DFT results

the strontium defect in Al27Ga6In3N36 was studied in VASP (PBE+U), where its defect level above the VBM equals 1.248 eV, its log10 of the hole-capture rate coefficient equals -8.59 cm³/s, its DLTS peak temp. equals 617 K and its radiative capture coefficient Cn equals 0.0446 10⁻¹³ cm³/s.
the beryllium defect in Al26Ga10N36 was studied in VASP (HSE06 on PBE+U geometries), where its defect level above the VBM equals 0.9081 eV, its log10 of the hole-capture rate coefficient equals -4.93 cm³/s, its PL emission energy equals 2.84 eV and its radiative capture coefficient Cn equals 0.182 10⁻¹³ cm³/s.
Within VASP (HSE06 on PBE+U geometries), Na paired with O in Al9Ga15In12N36 of 25 nm thickness is found to have a defect level above the VBM of 0.9547 eV, an Eb (electron capture) of 0.466 eV and a log10(τ_SRH) of -4.23 s.
Within VASP (HSE06 on PBE+U geometries), Sr in a 20 nm thick Ga17In19N36 layer is found to have a defect level above the VBM of 0.8015 eV, an Eb (electron capture) of 0.0414 eV, a log10(τ_SRH) of -9.50 s and an internal quantum efficiency at 1000 A/cm² of 0.173 %.
Within VASP (HSE06 on PBE+U geometries), Hg in GaN is found to have a defect level above the VBM of 0.9931 eV, a hole capture barrier of 0.605 eV, a DLTS peak temp. of 569 K and a PL emission energy of 2.06 eV.
Ba in 400 nm of Ga20In16N36, doped to 1e17 cm⁻³ was studied in VASP (PBE), where its defect level above the VBM equals 0.7089 eV, its voltage at open circuit equals 1.48 V and its solar cell efficiency η equals 17.3 %.
Within VASP (PBE+U), the magnesium defect in Al9Ga27N36 is found to have a defect level above the VBM of 0.3950 eV, a log10 of the hole-capture rate coefficient of -4.51 cm³/s, a DLTS peak temp. of 158 K and a radiative capture coefficient Cn of 0.695 10⁻¹³ cm³/s.
Within VASP (PBE+U), the Ba–O pair in the 400 nm Ga15In21N36 layer doped at 1×10¹⁷ cm⁻³ is found to have a defect level above the VBM of 0.5585 eV, a voltage at open circuit of 0.891 V and a base-10 logarithm of the dark current density of -12.9 A/cm².
Within VASP (HSE06 on PBE+U geometries), Ba in a 30 nm thick Al6Ga16In14N36 layer is found to have a defect level above the VBM of 1.136 eV, an Eb (electron capture) of 0.130 eV, a log10(τ_SRH) of -8.33 s and a log₁₀ η_IQE (J = 10 A/cm²) of -0.736 %.
Na–O in AlN was studied in VASP (PBE+U), where its defect level above the VBM equals 1.612 eV, its hole capture barrier equals 0.665 eV, its DLTS peak temp. equals 809 K and its radiative capture coefficient Cn equals 0.178 10⁻¹³ cm³/s.
Within VASP (PBE+U), the Li–O pair in GaN is found to have a defect level above the VBM of 0.8984 eV, a hole capture barrier of 0.0778 eV, a DLTS peak temp. of 369 K and a radiative capture coefficient Cn of 0.190 10⁻¹³ cm³/s.
Ba in a 30 nm thick Al4Ga18In14N36 layer was studied in VASP (HSE06 on PBE+U geometries), where its defect level above the VBM equals 1.128 eV, its Eb (electron capture) equals 0.111 eV, its log10(τ_SRH) equals -8.72 s and its log₁₀ η_IQE (J = 10 A/cm²) equals -1.40 %.
the Sr–O pair in Al6Ga30N36 was studied in VASP (PBE+U), where its defect level above the VBM equals 0.6259 eV, its log10 of the hole-capture rate coefficient equals -6.59 cm³/s, its DLTS peak temp. equals 290 K and its PL emission energy equals 2.47 eV.
the carbon defect in Al13Ga23N36 was studied in VASP (PBE+U), where its defect level above the VBM equals 1.157 eV, its hole capture barrier equals 0.343 eV, its DLTS peak temp. equals 558 K and its PL emission energy equals 2.45 eV.
Within VASP (PBE+U), the carbon defect in Ga30In6N36 is found to have a defect level above the VBM of 0.9546 eV, a log10 of the hole-capture rate coefficient of -9.00 cm³/s, a DLTS peak temp. of 496 K and a PL emission energy of 1.35 eV.
Sr in a 4 nm thick Ga19In17N36 layer was studied in VASP (PBE+U), where its defect level above the VBM equals 0.7518 eV, its log10(τ_SRH) equals -8.40 s and its internal quantum efficiency at 1000 A/cm² equals 27.5 %.